Simulation summary

Au3In2Sb2 in P-1 / SevenNet-l3i5 (machine-learned potential) / cell volume (7 atoms) 173.7 Å³
Ba2SrCu3O6 in C2/m / PET-OMAD-S (machine-learned potential) / unit cell volume 340.3 Å³ / number of formula units Z 2 / volume per atom 14.18 Å³
Pt2SSe3 in P2/m / PBE+D3(BJ) / unit cell volume (12 atoms) 230.1 Å³
LaMgAl<sub>4</sub> in #216 / HSE06 / conventional cell volume 501.4 Å³ / number of atoms in the cell 24
CuPdCo<sub>8</sub>Ni in #8 / EAM (force field) / unit-cell volume 254.9 Å³ / number of atoms in the cell 22
LaRuSn3 in I4mm / PBEsol / unit cell volume 245.1 Å³ / number of atoms in the cell 10
TiTaC2 in P4/mmm / PET-OMat-S (machine-learned potential) / volume of the conventional unit cell (Z = 1) 42.99 Å³
PdSbAs in #31 / PBEsol / unit cell volume 125.1 Å³ / number of atoms in the cell 6 / volume per atom 20.85 Å³
BeAs<sub>9</sub> in #156 / r2SCAN / unit cell volume (Z = 1) 221.0 Å³
LiSb3O8 in P21/c / r2SCAN / unit cell volume 271.7 Å³ / number of atoms in the cell 24 / volume per atom 11.32 Å³
Li<sub>3</sub>AlGa<sub>2</sub>S<sub>3</sub>Se<sub>3</sub> in #8 / rVV10 / unit cell volume 439.8 Å³ / number of formula units Z 2
beta-K<sub>3</sub>AlF<sub>6</sub> / revPBE / conventional cell volume (Z = 10) 1714 Å³